{"formula": "CoRu4V5", "sg": "P4/mmm", "xc": "PBEsol+DMFT", "electronic specific heat coefficient [mJ/(mol K²)]": 70.73}
{"formula": "LaPtH5", "sg": "C2/c", "xc": "r2SCAN", "distance to the convex hull [meV/atom]": 0.0, "cohesion energy [eV atom⁻¹]": 3.60, "density of states at the Fermi level [per eV per atom]": 0.08, "unenhanced Sommerfeld coefficient γ [mJ/(mol K²)]": 1.40, "volumetric mass density [g/cm³]": 7.60, "formation enthalpy with spin-orbit coupling [eV atom⁻¹]": -0.555}
{"formula": "W3Ti2", "sg": "R-3m", "case": "(0001)-plane biaxial strain: +1%", "xc": "PBEsol+DMFT", "electronic specific heat coefficient [mJ/(mol K²)]": 16.285}
{"formula": "hessite (silver(I) telluride) (Ag2Te)", "xc": "r2SCAN", "S_vib(50 K) [J/(mol K)]": 35.7, "S_vib(100 K) [J/(mol K)]": 75.9, "S_vib(200 K) [J/(mol K)]": 124.5, "S_vib(298 K) [J/(mol K)]": 153.6, "S_vib(600 K) [J/(mol K)]": 205.5, "S_vib(1000 K) [J/(mol K)]": 243.6, "observed": "standard entropy 154.8 J/(mol K) (298 K)"}
{"formula": "Bi6YLa5", "sg": "C2/m", "xc": "r²SCAN+rVV10", "distance to the convex hull [meV/atom]": 8, "cohesion energy [eV atom⁻¹]": 4.67, "density of states at the Fermi level [per eV per atom]": 0.09, "unenhanced Sommerfeld coefficient γ [mJ/(mol K²)]": 2.5, "volumetric mass density [g/cm³]": 7.94, "formation enthalpy with spin-orbit coupling [eV atom⁻¹]": -1.260}
{"formula": "Pd4Ba2As3P", "sg": "P-4m2", "xc": "r2SCAN", "distance to the convex hull [meV/atom]": 34, "cohesion energy [eV atom⁻¹]": 4.08, "density of states at the Fermi level [per eV per atom]": 0.56, "unenhanced Sommerfeld coefficient γ [mJ/(mol K²)]": 13.2, "volumetric mass density [g/cm³]": 7.64}
{"formula": "IrTh2Br2", "sg": "R-3m", "xc": "r²SCAN+rVV10", "distance to the convex hull [meV/atom]": 0.0, "cohesion energy [eV atom⁻¹]": 6.16, "density of states at the Fermi level [per eV per atom]": 0.54, "unenhanced Sommerfeld coefficient γ [mJ/(mol K²)]": 6.40, "volumetric mass density [g/cm³]": 8.93, "formation enthalpy with spin-orbit coupling [eV atom⁻¹]": -1.496}
{"formula": "Ta3RhS6", "sg": "P6_322", "xc": "r2SCAN", "distance to the convex hull [meV/atom]": 0.0, "cohesion energy [eV atom⁻¹]": 5.85, "density of states at the Fermi level [per eV per atom]": 0.33, "unenhanced Sommerfeld coefficient γ [mJ/(mol K²)]": 7.7, "volumetric mass density [g/cm³]": 8.03, "formation enthalpy with spin-orbit coupling [eV atom⁻¹]": -1.137}